DFT results

Task: estimate the r²SCAN result for Y2Pd4ZnGe3 (space group P-4m2).
Answer: elastic constant C11 174 GPa, elastic constant C12 79.0 GPa, elastic constant C13 115 GPa, elastic constant C33 172 GPa, elastic constant C44 39.6 GPa and elastic constant C66 25.8 GPa

Task: estimate the r²SCAN result for pseudobrookite-type Ti2MgO5.
Answer: elastic constant C44 82.4 GPa, elastic constant C55 90.5 GPa and elastic constant C66 55.3 GPa

Task: estimate the r²SCAN result for cubic KClO4 (space group F-43m).
Answer: elastic constant C11 27.5 GPa, elastic constant C12 13.3 GPa and elastic constant C44 10.6 GPa

Task: estimate the r²SCAN+rVV10 result for Au2BaGeTe2Se2 (space group C2) (remark: elastically unstable).
Answer: elastic constant C44 3.6 GPa, elastic constant C55 12.0 GPa, elastic constant C66 8.4 GPa, elastic constant C15 -15.3 GPa, elastic constant C25 1.4 GPa and elastic constant C35 -6.3 GPa

Q: What does r²SCAN give for CdRuY4 (space group F-43m)?
A: The elastic constant C11 is 96.7 GPa, the elastic constant C12 is 43.0 GPa and the elastic constant C44 is 25.2 GPa.

Q: What does r²SCAN give for InGeO3 (space group C2/c)?
A: The elastic constant C44 is 24.4 GPa, the elastic constant C55 is 32.7 GPa, the elastic constant C66 is 51.6 GPa, the elastic constant C15 is 10.0 GPa, the elastic constant C25 is -0.7 GPa and the elastic constant C35 is 11.1 GPa.

Q: What does r²SCAN give for CuPtBaSb2 (space group P4/nmm)?
A: The elastic constant C11 is 114 GPa, the elastic constant C12 is 55.1 GPa, the elastic constant C13 is 57.5 GPa, the elastic constant C33 is 121 GPa, the elastic constant C44 is 34.9 GPa and the elastic constant C66 is 34.1 GPa.

Task: estimate the r²SCAN+rVV10 result for C12H19N5O2 (space group P-1).
Answer: elastic constant C11 29.0 GPa, elastic constant C12 12.8 GPa, elastic constant C13 12.6 GPa, elastic constant C22 32.7 GPa, elastic constant C23 13.6 GPa and elastic constant C33 20.9 GPa